DFT results

Within r2SCAN, GaRhTa (P-62m, No. 189) is found to have a bare conduction-electron plasma energy E<sub>p</sub> of 3.08 eV, a minimum Drude plasma frequency over polarization directions of 2.17 eV, a lowest plasmon energy of 15.13 eV, an α<sub>s</sub> (opaque sample) of 45 %, a visible transmittance T<sub>vis</sub> at a film thickness of 10 nm of 15 % and a width of the hyperbolic region of 0.05 eV.
Within r²SCANh, SnTi<sub>2</sub>Mn<sub>3</sub>O<sub>12</sub> (Cmm2, No. 35) is found to have a maximum local magnetic moment of 2.55 μB, a J<sub>s</sub> of 0.19 T and a FM stabilisation energy against the most favourable competing order of -13 meV per magnetic atom.
VFr<sub>2</sub>Se<sub>3</sub> (Cmcm, No. 63) was studied in r²SCAN+rVV10, where its m(V) equals 1.12 μB.
Within r2SCAN, HfZnO<sub>3</sub> (R-3c, No. 167) is found to have a calculated electronic band gap of 4.12 eV.
Within r²SCAN+U, CoNa5F8 (Cmmm) is found to have a depth of the other spin channel's band edge below the valence band maximum of 0.06 eV and an energy separation between the spin-up and spin-down conduction band minima of 4.16 eV.
melt-quenched amorphous Hf<sub>0.57</sub>La<sub>0.43</sub>O<sub>x</sub>N<sub>y</sub> (N/(N+O) = 0.39) was studied in r²SCAN+rVV10 (remark: a learned potential made the glass), where its mean Born charge of Hf equals 4.49 e, its mean Born charge of La equals 4.22 e, its mean Born charge of N equals -3.27 e and its mean Born charge of O equals -2.72 e.
BaCoC2O6 (R-3m) (spins alternating (10-10) planes) was studied in PBEsol, where its volume per atom equals 12.0 Å³ per atom.
Within r2SCAN, Na<sub>3</sub>La<sub>9</sub>O<sub>27</sub>B<sub>8</sub> (P-62m, No. 189) (at 600 K) is found to have an a-axis κ<sub>ph</sub> within one 100 nm crystallite of 1.4 W/m-K, a phonon thermal conductivity in the b direction inside one 100 nm grain of 1.4 W/m-K and a c-axis lattice thermal conductivity of a single 100 nm grain of 1.2 W/m-K.
Within r²SCAN+U+rVV10 shifted to the HSE06 gap, PuMnRbBr<sub>6</sub> (P-31c, No. 163) is found to have a static refractive index n(0) of 1.70, a high-frequency dielectric constant ε<sub>∞</sub> of 2.89, an index of refraction at 589 nm of 1.73, a static electronic birefringence of 0.030, a Δn at 589 nm of 0.034 and a constringence of 42.
RbAgPtCl6 (P312) was studied in r²SCAN+rVV10, where its electron band mass equals 6.00 m_0.
Within r2SCAN, GdFe4Al8 (I4/mmm) is found to have a shear modulus G of 89 GPa and a Young's modulus of 214 GPa.
V<sub>3</sub>O<sub>5</sub>F (P-1, No. 2) was studied in HSE06, where its maximum absolute site-projected moment within V spheres equals 1.53 μB.
Hf<sub>2</sub>SiN<sub>4</sub> (Fd-3m, No. 227) was studied in r2SCAN, where its ΔH<sub>f</sub> equals -1.42 eV atom⁻¹.
Within SevenNet-l3i5 (machine-learned potential), BaHBrCl (Pm, No. 6) (at 2 GPa) is found to have a lowest q = 0 optical phonon frequency ν<sub>opt</sub> (minus sign if imaginary) of 41.52 cm-1.
Pd<sub>4</sub>MgLa<sub>2</sub>Si<sub>3</sub> (P-4m2, No. 115) was studied in r2SCAN (remark: metallic, and in good metals electrons carry most of the heat), where its B/G ratio equals 2.94, its longitudinal elastic wave velocity (v<sub>l</sub>) equals 4.83 km/s, its shear wave velocity equals 2.34 km/s, its average sound velocity equals 2.63 km/s, its Debye temperature T<sub>D</sub> equals 294 K and its minimum lattice thermal conductivity equals 0.75 W/m-K.
Within r²SCAN+rVV10, C6H14Cl2N8Sn (P21/c) is found to have a conduction-band density-of-states effective mass of 8.8 m_0, a N<sub>C</sub> (300 K) of 6.6e+20 per cm³, an E<sub>CB2</sub> − E<sub>CB1</sub> of 0.00 eV, an effective mass of holes of 6.4 m_0, a DOS effective mass m*<sub>DOS</sub> (holes) of 12 m_0 and an effective density of states in the valence band at 300 K of 1e+21 per cm³.
PuCsSe<sub>2</sub> (R-3m, No. 166) was studied in r²SCAN+rVV10, where its ΔH<sub>f</sub> equals -1.83 eV atom⁻¹.
Within r2SCAN, Zr3Ru4Zn (P4/mmm) is found to have a Zr 4d contribution to N(E<sub>F</sub>) in states per eV per Zr atom of 0.27, a Ru 4d contribution to N(E<sub>F</sub>) in states per eV per Ru atom of 0.39 and a Zn 3d contribution to N(E<sub>F</sub>) in states per eV per Zn atom of 0.021.
Within r2SCAN, Au<sub>2</sub>Sr<sub>4</sub>O (I4/mmm, No. 139) is found to have a visible transmittance T<sub>vis</sub> at a film thickness of 10 nm of 66 %, a width of the hyperbolic region of 0.00 eV and an average interband dielectric loss factor ε″ over the 800–2500 nm band of 22.
Within r2SCAN, HP-clinoenstatite magnesium metasilicate (at 300 K) is found to have a median phonon MFP for thermal transport of 35 nm, a median speed of heat-carrying phonons of 4.9 km/s and a median lifetime of heat-carrying phonons of 6.8 ps.
Within MACE-MPA-0 (machine-learned potential), Pb<sub>2</sub>ZnBa (I4/mmm, No. 139) is found to have a volume per atom of 31.2 Å³ per atom.
Within r2SCAN, Al<sub>3</sub>Cu<sub>2</sub>Ca<sub>3</sub> (Pnma, No. 62) is found to have a volume per atom of 22.1 Å³ per atom.
Within r²SCAN+rVV10 shifted to the HSE06 gap, SF<sub>6</sub> (sulfur hexafluoride) (C2/m, No. 12) is found to have a direct optical absorption onset E<sub>onset</sub> at 1 μm⁻¹ of 9.71 eV, a calculated absorption edge offset above E<sub>g</sub> of 0.51 eV, a direct optical absorption onset E<sub>onset</sub> at 10 μm⁻¹ of 10.31 eV, a direct contribution to the absorption coefficient at 589 nm of 0.00 per μm and an ideal PCE at 0.5 μm absorber thickness (direct transitions only) of 0.0 %.
Within r2SCAN, La2Zr2O5Se2 (I4/mmm) is found to have a high-frequency dielectric constant ε<sub>∞</sub> of 5.37, an ε<sub>0</sub> − ε<sub>∞</sub> of 12.3, an index of refraction of 2.32, an optical birefringence of 0.093, a reflectivity below the band gap of 0.158 and an electronic polarizability of 29.3 Å³ per formula unit.